[r2SCAN+D3(BJ)] monoclinic N2S3O2 in #15: cell volume (28 atoms) = 463.7 Å³
[r2SCAN+rVV10] tetragonal AgCuHgGeSe4 in #82: cell volume (Z = 2) = 390.4 Å³, volume per atom = 24.40 Å³
[DFT-PBEsol] trigonal ScYAlN3 in #156: cell volume = 67.48 Å³, number of formula units Z = 1
[PET-OMat-S (machine-learned potential)] trigonal MoRu2Ir2Al4 in #156: cell volume = 153.9 Å³, number of atoms in the cell = 9
[DFT-PBEsol] monoclinic Nb2AlN3 in #12: cell volume (24 atoms) = 235.0 Å³
[SevenNet-l3i5 (machine-learned potential)] rhombohedral InGaCrAlO6 in #146: cell volume (hexagonal axes) = 313.3 Å³, number of atoms in the cell = 30
[MACE-MPA-0 (machine-learned potential)] GePb4 in R-3m: cell volume (hexagonal axes, 30 atoms) = 1144 Å³
[DFT-PBEsol] rhombohedral SrMgSSe in #160: cell volume (hexagonal axes, Z = 3) = 278.4 Å³
[DFT-PBEsol] trigonal Ti3NbAl2 in #164: cell volume = 97.14 Å³, number of atoms in the cell = 6, volume per atom = 16.19 Å³
[DFT-PBEsol] hexagonal Re2C in #194: cell volume (Z = 2) = 68.34 Å³
[LAK] tetragonal ordered Zr0.5Ti0.5Pd in #123: cell volume = 71.67 Å³, number of atoms in the cell = 4
[DFT (LDA)] tetragonal NaMg4SbBi2 in #123: cell volume (8 atoms) = 230.9 Å³
[DFT (r2SCAN)] monoclinic Rb2NbVO6 in #11: cell volume = 357.2 Å³, number of formula units Z = 2
[r2SCAN+D3(BJ)-ATM] C8H10ClNO in P-1: cell volume = 386.5 Å³, number of atoms in the cell = 42, volume per atom = 9.202 Å³
[PET-OMat-S (machine-learned potential)] Sr4Al3GaSi4H4 in P3m1: cell volume = 304.9 Å³, number of atoms in the cell = 16, volume per atom = 19.06 Å³
[DFT-PBEsol] Si3C2Ge in P21: cell volume = 156.8 Å³, number of atoms in the cell = 12
[PET-OMat-S (machine-learned potential)] trigonal Ru2Ir in #164: cell volume (3 atoms) = 42.12 Å³, volume per atom = 14.04 Å³
[DFT (r2SCAN)] rhombohedral Sc2RuZn3 in #166: cell volume (hexagonal axes, Z = 3) = 291.2 Å³
[r2SCAN+U] orthorhombic Y2Cu2O5 in #62: cell volume (36 atoms) = 496.1 Å³
[DFT-PBEsol] trigonal InGa3Sb3As in #156: cell volume = 228.0 Å³, number of formula units Z = 1
[DFT-PBEsol] orthorhombic PtPdSi2 in #31: cell volume (Z = 2) = 117.8 Å³, volume per atom = 14.72 Å³
[DFT (r2SCAN)] orthorhombic Eu3Dy2Si3 in #62: cell volume (Z = 4) = 858.9 Å³, volume per atom = 26.84 Å³
[DFT-PBEsol] tetragonal SrIr4Ga2Ge4 in #121: cell volume = 395.0 Å³, number of formula units Z = 2
[DFT (r2SCAN)] orthorhombic PtZn in #59: cell volume (4 atoms) = 58.10 Å³